Computed values

compound & symmetry & system & functional & result \\
\hline
Sr2LuNbO6 & P21/c & at 300 K & DFT (r2SCAN) & frequency below which heat is carried (50%) 60 cm-1; frequency below which heat is carried (90%) 175 cm-1 \\
YAlSe$_3$ & Pm, No. 6 & temperature: 300 K & r²SCAN+rVV10 & frequency below which heat is carried (50%) 63 cm-1; frequency below which heat is carried (90%) 152 cm-1 \\
Cs$_4$Ga$_2$Se$_5$ & P$\bar{1}$, No. 2 & temperature: 300 K & r²SCAN+rVV10 & frequency below which heat is carried (50%) 17 cm-1; frequency below which heat is carried (90%) 65 cm-1 \\
HgZn$_2$Te$_3$ & Cc, No. 9 & temperature: 300 K & r²SCAN+rVV10 & frequency below which heat is carried (50%) 19 cm-1; frequency below which heat is carried (90%) 76 cm-1 \\
YbAlO$_3$ & Pnma, No. 62 & temperature: 300 K & DFT (r2SCAN) & frequency below which heat is carried (50%) 71 cm-1; frequency below which heat is carried (90%) 304 cm-1 \\
PdSiF6 & R-3 & at 600 K & DFT (r2SCAN) & frequency below which heat is carried (50%) 45 cm-1; frequency below which heat is carried (90%) 137 cm-1 \\
CsCd$_4$P$_3$ & P4/mmm, No. 123 & temperature: 300 K & r²SCAN+rVV10 & frequency below which heat is carried (50%) 39 cm-1; frequency below which heat is carried (90%) 120 cm-1 \\
Ca$_3$As$_2$P & P$\bar{6}$2m, No. 189 & temperature: 600 K & r²SCAN+rVV10 & frequency below which heat is carried (50%) 58 cm-1; frequency below which heat is carried (90%) 151 cm-1 \\
GaVO$_3$ & Cmcm, No. 63 & temperature: 300 K & r²SCAN+U & frequency below which heat is carried (50%) 109 cm-1; frequency below which heat is carried (90%) 261 cm-1 \\
Al$_2$O$_3$ & C2/m, No. 12 & temperature: 600 K & DFT (r2SCAN) & frequency below which heat is carried (50%) 118 cm-1; frequency below which heat is carried (90%) 238 cm-1 \\
L10 FePt & P4/mmm & at 300 K & DFT (r2SCAN) & frequency below which heat is carried (50%) 63 cm-1; frequency below which heat is carried (90%) 144 cm-1 \\
Ba3BPS7 & Pnma & at 300 K & r²SCAN+rVV10 & frequency below which heat is carried (50%) 32 cm-1; frequency below which heat is carried (90%) 99 cm-1 \\
Cu$_2$ZnSiSe$_3$S & Cm, No. 8 & temperature: 300 K & DFT (r2SCAN) & frequency below which heat is carried (50%) 31 cm-1; frequency below which heat is carried (90%) 61 cm-1 \\
La$_2$MgTiO$_6$ & P2$_1$/c, No. 14 & temperature: 600 K & DFT (r2SCAN) & frequency below which heat is carried (50%) 56 cm-1; frequency below which heat is carried (90%) 307 cm-1 \\
Hf$_5$Te$_4$ & I4/m, No. 87 & temperature: 300 K & DFT (r2SCAN) & frequency below which heat is carried (50%) 40 cm-1; frequency below which heat is carried (90%) 106 cm-1 \\
Ba$_3$CaMo$_2$O$_9$ & C2, No. 5 & temperature: 600 K & r²SCAN+U & frequency below which heat is carried (50%) 59 cm-1; frequency below which heat is carried (90%) 297 cm-1 \\
Ce$_2$Ac$_2$O$_7$ & Fd$\bar{3}$m, No. 227 & temperature: 300 K & DFT (r2SCAN) & frequency below which heat is carried (50%) 38 cm-1; frequency below which heat is carried (90%) 115 cm-1 \\
BiFePtO$_6$ & P$\bar{3}$1c, No. 163 & temperature: 600 K & r²SCAN+U & frequency below which heat is carried (50%) 62 cm-1; frequency below which heat is carried (90%) 131 cm-1 \\
AgMg$_2$AlS$_4$ & I$\bar{4}$2m, No. 121 & temperature: 300 K & DFT (r2SCAN) & frequency below which heat is carried (50%) 38 cm-1; frequency below which heat is carried (90%) 169 cm-1 \\
Li2CaSiO4 & I-42m & at 600 K & DFT (r2SCAN) & frequency below which heat is carried (50%) 118 cm-1; frequency below which heat is carried (90%) 410 cm-1 \\
Ru7IrO16 & Immm & at 300 K & DFT (r2SCAN) & frequency below which heat is carried (50%) 89 cm-1; frequency below which heat is carried (90%) 205 cm-1 \\
PrEr$_3$S$_6$ & P2$_1$/m, No. 11 & temperature: 300 K & DFT (r2SCAN) & frequency below which heat is carried (50%) 44 cm-1; frequency below which heat is carried (90%) 102 cm-1 \\
Zn$_3$GaAlSe$_6$ & R3, No. 146 & temperature: 300 K & DFT (r2SCAN) & frequency below which heat is carried (50%) 34 cm-1; frequency below which heat is carried (90%) 58 cm-1 \\
Mg$_2$NiWO$_6$ & R3, No. 146 & temperature: 300 K & r²SCAN+U & frequency below which heat is carried (50%) 59 cm-1; frequency below which heat is carried (90%) 122 cm-1 \\
LaCrO4(OH) & #14 & at 300 kelvin & DFT (r2SCAN) & frequency below which heat is carried (50%) 46 cm-1 \\
SrBiF$_7$ & P2$_1$/m, No. 11 & temperature: 300 K & DFT (r2SCAN) & frequency below which heat is carried (50%) 53 cm-1; frequency below which heat is carried (90%) 279 cm-1 \\
Sr$_3$CdIrO$_6$ & R$\bar{3}$c, No. 167 & temperature: 300 K & DFT (r2SCAN) & frequency below which heat is carried (50%) 58 cm-1; frequency below which heat is carried (90%) 165 cm-1 \\
KNdGeS$_4$ & P2$_1$, No. 4 & temperature: 600 K & r²SCAN+rVV10 & frequency below which heat is carried (50%) 32 cm-1; frequency below which heat is carried (90%) 141 cm-1 \\
cuprorivaite (CaCuSi$_4$O$_{10}$) & - & temperature: 300 K & DFT (r2SCAN) & frequency below which heat is carried (50%) 107 cm-1; frequency below which heat is carried (90%) 402 cm-1 \\
Ca$_2$ZrO$_4$ & Pbam, No. 55 & temperature: 600 K & DFT (r2SCAN) & frequency below which heat is carried (50%) 93 cm-1; frequency below which heat is carried (90%) 278 cm-1 \\
HgCdTe$_2$ & R3m, No. 160 & temperature: 300 K & r²SCAN+rVV10 & frequency below which heat is carried (50%) 24 cm-1; frequency below which heat is carried (90%) 70 cm-1 \\
La8O8Te3Se & P4/mmm & at 300 K & DFT (r2SCAN) & frequency below which heat is carried (50%) 72 cm-1; frequency below which heat is carried (90%) 339 cm-1 \\